Calculated properties

With r2SCAN+U, we obtain for V3O5 [P-1] a mean Bader basin volume (V) of 7.7 Å³ and a mean Bader basin volume (O) of 11.9 Å³.
Calculations on Ba2GaSn [Amm2] with SevenNet-l3i5 (machine-learned potential) yield a bulk modulus of 21 GPa.